La2PSe (R-3m, no. 166)
functional: r²SCAN+rVV10
cell volume (hexagonal axes, 12 atoms): 334.7 Å³

Ca-Mg compound Ca3Mg (Pm-3m, no. 221)
functional: WC
cell volume (Z = 1): 141.2 Å³
volume per atom: 35.31 Å³

TlGaSe2 (thallium gallium selenide) (I4/mcm, no. 140)
functional: PBEsol
cell volume: 404.4 Å³
number of formula units Z: 4

K3MoN3 (Cmcm)
functional: r2SCAN
cell volume: 551.9 Å³
number of atoms in the cell: 28

Ba2LaTaSe6 (R-3)
functional: r²SCAN+D3(BJ)-ATM
cell volume (hexagonal axes): 913.2 Å³
number of formula units Z: 3
volume per atom: 30.44 Å³

Sr2EuCu2RuO8 (P4/mmm)
functional: r²SCAN+U
cell volume: 171.6 Å³
number of atoms in the cell: 14

Sc5Sb3S (P63/mcm, no. 193)
functional: r2SCAN
cell volume: 383.2 Å³
number of atoms in the cell: 18

Cd7S2Se2Te3 (R3m, no. 160)
functional: r2SCAN
cell volume (hexagonal axes, Z = 3): 1278 Å³

Zr-Pt-Cu-Al compound ZrPtCuAl (F-43m, no. 216)
functional: PBEsol
cell volume (Z = 4): 250.4 Å³

HgSnSeTe (Pm, no. 6)
functional: rVV10
cell volume (8 atoms): 235.0 Å³
volume per atom: 29.37 Å³

LiNbO3 (lithium metaniobate) (Cmcm, no. 63)
functional: PET-OMAD-S (machine-learned potential)
cell volume: 276.0 Å³
number of atoms in the cell: 20

Mg-Rh-Sn compound Mg5Rh6Sn (Cmmm, no. 65)
functional: MACE-MPA-0 (machine-learned potential)
cell volume: 372.8 Å³
number of atoms in the cell: 24